[LDA] Ir2Cl3Br3 (space group Pm, monoclinic): cell volume V = 383.9 Å³, number of formula units Z = 2, volume per atom = 23.99 Å³
[r²SCAN] Nb6RhGa (space group Pm-3, cubic): cell volume V = 136.8 Å³, number of formula units Z = 1
[rev-vdW-DF2] Lu3Ru2In (space group Cmcm, orthorhombic): unit cell volume (24 atoms) = 481.4 Å³
[r²SCAN] nickel oxide hydroxide (space group R-3m, rhombohedral): cell volume V (hexagonal axes) = 201.4 Å³, number of formula units Z = 6
[r2SCANh] Ca4SnAs4 (space group P-42_1c, tetragonal): volume of the conventional unit cell = 501.5 Å³, number of formula units Z = 2
[rVV10] In6Te3SeS2 (space group P1, triclinic): unit cell volume (Z = 1) = 363.4 Å³, volume per atom = 30.29 Å³
[PBE+D4] Ba4P2FCl (space group C2/m, monoclinic): conventional cell volume = 526.8 Å³, number of atoms in the cell = 16
[r²SCAN] CaFe(CN)2 (space group R-3m, rhombohedral): unit-cell volume (hexagonal axes, Z = 3) = 281.2 Å³